According to r2SCAN, VNaTeO₅ (No. 14) has a hole mass (at 15° from the normal to the bc plane) of 2.2 m_e, a hole mass (at 15° from c) of 3.5 m_e and a hole mass (along b) of 8.8 m_e.

At the r2SCAN+U level, SnMn₂PbO₆ (No. 146) shows a hole mass (in the ab plane) of 2.5 m_e and a hole mass (along c) of 2.7 m_e.

At the r2SCAN level, AmK₅O₆ (No. 12) shows a hole mass (along a) of 6.5 m_e, a hole mass (normal to the ab plane) of 10 m_e and a hole mass (along b) of 23 m_e.

At the r2SCAN level, Cs₃In₃P₄O₁₆ (No. 15) shows a hole mass (at 6° from c) of 23 m_e.

According to r2SCAN+rVV10, PaGeSe₃ (No. 26) has a hole mass (along c) of 0.80 m_e, a hole mass (along a) of 1.0 m_e and a hole mass (along b) of 6.2 m_e.

According to r2SCAN+U, VInBaF₆ (No. 156) has a hole mass (in the ab plane) of 3.4 m_e.

According to r2SCAN+rVV10, ordered LiInTe₀.₅S₁.₅ (No. 5) has a hole mass (at 17° from a) of 0.41 m_e, a hole mass (along b) of 1.6 m_e and a hole mass (at 17° from the normal to the ab plane) of 5.6 m_e.

According to r2SCAN+rVV10, Cu₃O₂Cl₂ (No. 2) has a hole mass (at 4° from a) of 1.2 m_e, a hole mass (at 18° from [01−1]) of 8.5 m_e and a hole mass (at 15° from the normal to the ab plane) of 49 m_e.